DFT results

Al1 B1 N2 (R3m), (11-20) plane strained biaxially by -2% by DFT-PBEsol -> G_VRH 140.3 GPa, VRH-averaged elastic modulus E 360.3 GPa, strain energy per atom 12.28 meV atom⁻¹, mean in-plane normal stress in the tension-positive convention -12.21 GPa, VRH Poisson's ratio 0.284
calcium beryllium titanium nitride Ca3BeTiN4 (Pnna) by DFT-PBEsol -> computed minimum direct band gap 2.41 eV
Li5Pt4 intermetallic (P-3m1) by DFT-PBEsol -> density 10.85 g cm⁻³, density of states at the Fermi level 0.30 per eV per atom
potassium antimonide KSb2 (Fd-3m), neutral O_i, periodic cell with 24 atoms by DFT-PBEsol (remark: doubtful: the k-mesh, or the interpolation on it, may be too coarse) -> electronic density of states near the Fermi level (within about 0.4 eV) 0.283 states/eV per atom
TlTeO2F (Cm) by DD-r2SCANH with spin-orbit coupling -> bandgap difference (lowest direct − fundamental, DD-r2SCANH) 0.63 eV
C1 N2 Zr3(001) surface (Immm), thickness t = 19.5 Å by DFT-PBEsol -> mean nearest-neighbour distance 2.250 Å, vertical distance between the film's topmost and bottommost nuclei 17.64 Å, shortest interatomic contact 2.167 Å
Cl2 Pd3 S1 Se3 (Cm) by r2SCAN+rVV10 -> magnetization M 0.0 μB/atom
InSiHS (Pmn21) by r2SCAN+rVV10, averaged at 300 K -> direction-averaged hole mass 0.37 m0
1144-type KCaFe4As4 by r2SCAN+rVV10 -> density 5.10 g cm⁻³, energy relative to the most stable decomposition products 4 meV atom⁻¹, cohesive energy 3.97 eV atom⁻¹, density of states at the Fermi level 0.56 per eV per atom
lithium strontium nitride LiSrN3 (C2/m) by DFT-PBE -> density 3.38 g cm⁻³, energy relative to the most stable decomposition products 30 meV atom⁻¹, cohesive energy 4.17 eV atom⁻¹, density of states at the Fermi level 0.51 per eV per atom
lutetium lead carbide Lu3PbC (Pm-3m) by PET-OMAD-S (machine-learned potential) -> bulk modulus B0 88 GPa
Mn8Fe5Ni3 intermetallic (P4/mmm) by DFT-PBE -> largest atomic spin magnetic moment 2.770 Bohr magnetons
PtI2 (I41/a) by r2SCAN+rVV10 -> V/N 32 Å³ per atom
cadmium silver sulfide CdAg2S2 (P-3m1) by DFT-PBEsol -> enthalpy of formation -0.2 eV atom⁻¹
Co2 S3 Se1 (P21) by DFT-r2SCAN -> enthalpy of formation -0.4 eV atom⁻¹
cadmium selenide CdSe (Fm-3m) by PBE+D3 -> mean magnitude of the group velocity on the Fermi surface 4.217 10⁵ m/s, energy difference ΔE with respect to the zincblende phase 85.04 meV atom⁻¹
lithium yttrium palladium antimonide LiYPdSb (F-43m) by DFT-r2SCAN -> enthalpy of formation -0.8 eV atom⁻¹
calcium tin nitride CaSnN2 (R-3m) by DFT-r2SCAN -> electron DOS mass 0.209 m0, minimum directional electron effective mass 0.209 m0, heaviest principal electron mass 0.232 m0, min[E_CB2(k) − E_CB1(k)] for k near the CBM 2.30 eV, hole DOS mass 4.035 m0, smallest principal effective mass of holes 0.745 m0
LiScSe2 (P-3m1) by DFT-r2SCAN -> density 3.85 g cm⁻³, cohesive energy 4.41 eV atom⁻¹, density of states at the Fermi level 0.206 per eV per atom
Mn1 O3 Se1 (Cc) by r2SCAN+U -> enthalpy of formation -1.4 eV atom⁻¹; vs experiment: Mn1 O3 Se1 (amorphous): formation enthalpy -165.9 kcal/mol, or -1.439 eV/atom (298 K, solution calorimetry)
SbGa2AlN4 (P-4m2) by DFT-PBE -> V/N 13 Å³ per atom
cadmium zinc telluride CdZnTe2 (R3m) by DFT-PBE -> computed minimum direct band gap 0.628 eV
Cr1 F2 O2 (Fmm2) by DFT-HSE06 -> computed band gap Eg 4.3 eV
Cl1 In1 O1 (Pmmn) by DFT-HSE06 -> computed minimum direct band gap 4.29 eV